Calculated properties

When black phosphorus is calculated with r2SCAN+D3(BJ), the unit cell volume (8 atoms) is 155.4 Å³ and the volume per atom is 19.43 Å³.